With r2SCAN, we obtain for hexagonal Rb3As a volume of the conventional unit cell (8 atoms) of 344.0 Å³ and a volume per atom of 43.00 Å³.
With r2SCAN, we obtain for Ti47AgIn16 (Cm) a volume of the conventional unit cell (Z = 2) of 2341 Å³.
With r2SCAN, we obtain for MnP-type RuP a volume of the conventional unit cell of 107.8 Å³ and a number of atoms in the cell of 8.
Calculations on NiReF6 (No. 148) with PBE+U yield a volume of the conventional unit cell (hexagonal axes) of 331.0 Å³ and a number of formula units Z of 3.
With r2SCAN, we obtain for Sc5GeSe5 (C2/m) a volume of the conventional unit cell of 486.0 Å³ and a number of formula units Z of 2.
Calculations on fluorite-type SiO2 (Fm-3m) with PBE+D3 yield a volume of the conventional unit cell of 96.67 Å³, a number of formula units Z of 4 and a volume per atom of 8.056 Å³.
Calculations on ZrMoRu2As2 (No. 31) with PBEsol yield a volume of the conventional unit cell of 182.9 Å³ and a number of atoms in the cell of 12.
With PW91, we obtain for cotunnite-type MgH2 a volume of the conventional unit cell of 99.98 Å³ and a number of atoms in the cell of 12.
With r2SCAN, we obtain for LaGeSe (No. 129) a volume of the conventional unit cell (6 atoms) of 157.0 Å³.
With r2SCAN, we obtain for Cs2Te5 (No. 12) a volume of the conventional unit cell of 612.1 Å³, a number of formula units Z of 2 and a volume per atom of 43.72 Å³.
Calculations on AsTe3 (No. 5) with r2SCAN+rVV10 yield a volume of the conventional unit cell of 475.8 Å³ and a number of atoms in the cell of 16.
Calculations on Hf2Cu2AlSiAs2 (P-4m2) with PBEsol yield a volume of the conventional unit cell (Z = 1) of 125.7 Å³.
Calculations on Zr2HfMoC4 (No. 10) with r2SCAN yield a volume of the conventional unit cell (Z = 1) of 96.83 Å³ and a volume per atom of 12.10 Å³.
Calculations on anti-litharge CuI with optB86b-vdW yield a volume of the conventional unit cell of 104.8 Å³ and a number of atoms in the cell of 4.
With r2SCAN, we obtain for CuPt-type InGaP2 a volume of the conventional unit cell (hexagonal axes) of 275.8 Å³, a number of formula units Z of 3 and a volume per atom of 22.98 Å³.
Calculations on LiMnSb (P4222) with r2SCAN+rVV10 yield a volume of the conventional unit cell of 263.9 Å³ and a number of formula units Z of 4.
Calculations on SrAgO2 (No. 123) with r2SCAN yield a volume of the conventional unit cell (Z = 1) of 59.28 Å³.
Calculations on CeYC2Br2 (No. 8) with r2SCAN+rVV10 yield a volume of the conventional unit cell of 271.4 Å³, a number of atoms in the cell of 12 and a volume per atom of 22.62 Å³.
With r2SCAN+rVV10, we obtain for C22H10O4 (No. 2) a volume of the conventional unit cell of 357.1 Å³, a number of atoms in the cell of 36 and a volume per atom of 9.920 Å³.
With MACE-MPA-0 (machine-learned potential), we obtain for InAl2AsSb2 (No. 156) a volume of the conventional unit cell of 177.4 Å³ and a number of formula units Z of 1.
Calculations on Cu4CdHgI8 (Amm2) with r2SCAN yield a volume of the conventional unit cell of 933.2 Å³, a number of formula units Z of 2 and a volume per atom of 33.33 Å³.
With SevenNet-0 (machine-learned potential), we obtain for ZnAsS (No. 62) a volume of the conventional unit cell (Z = 4) of 269.9 Å³.
Calculations on LiInGaI3 (P21/m) with r2SCAN+rVV10 yield a volume of the conventional unit cell (12 atoms) of 431.3 Å³ and a volume per atom of 35.94 Å³.
With r2SCAN, we obtain for Li3Y3SnF16 (No. 81) a volume of the conventional unit cell (23 atoms) of 278.8 Å³ and a volume per atom of 12.12 Å³.
With PBE, we obtain for Co7Ni (Im-3m) a volume of the conventional unit cell (16 atoms) of 177.6 Å³.
With MACE-MPA-0 (machine-learned potential), we obtain for SrNiCuZn (No. 160) a volume of the conventional unit cell (hexagonal axes) of 250.1 Å³ and a number of formula units Z of 3.
Calculations on cubic AlP with MS2 yield a volume of the conventional unit cell of 163.7 Å³, a number of formula units Z of 4 and a volume per atom of 20.46 Å³.
Calculations on MnNi2Cd (No. 225) with r2SCAN yield a volume of the conventional unit cell (Z = 4) of 216.5 Å³ and a volume per atom of 13.53 Å³.
Calculations on Sn2BiNbO6 (Amm2) with PBEsol yield a volume of the conventional unit cell (Z = 2) of 327.4 Å³ and a volume per atom of 16.37 Å³.
Calculations on Mg2ZnO3 (No. 164) with MACE-MPA-0 (machine-learned potential) yield a volume of the conventional unit cell of 58.97 Å³, a number of formula units Z of 1 and a volume per atom of 9.828 Å³.
With SevenNet-l3i5 (machine-learned potential), we obtain for Ge2SnSi3C6 (No. 1) a volume of the conventional unit cell of 148.9 Å³ and a number of atoms in the cell of 12.
Calculations on Ca4TiO5 (Cmcm) with r2SCAN+U yield a volume of the conventional unit cell (80 atoms) of 1039 Å³.